Simulation summary

PET-OMat-S (machine-learned potential) gives Ag2CuTaTe4 [P-42m] a unit-cell volume (Z = 1) of 252.1 Å³.